First-principles data

DFT (r2SCAN) run on Ti2VIr3 [Pmmm] finished: mean atomic volume = 15 Å^3/atom